Simulation summary

crystal, symmetry, theory, AMSET electron drift mobility at T = 900 K [cm2/V·s], maximum n-type power factor at 900 K (AMSET) [μW/(cm K²)], Seebeck coefficient calculated with AMSET at 900 K and an electron concentration of 10¹⁹ cm⁻³ [μV/K], maximum figure of merit zT under electron doping at 900 K using an assumed lattice thermal conductivity, AMSET electron mobility along the second-best axis at 900 K [cm2/V·s], electron POP scattering rate at 900 K (undoped crystal) [per ps]
AgZn₃InS₅, "P1, triclinic", "AMSET without the carriers' screening of phonons (r2SCAN's bands fitted to HSE06's, with spin-orbit coupling)", 45, 4.3, -241, 0.31, 45, 154.3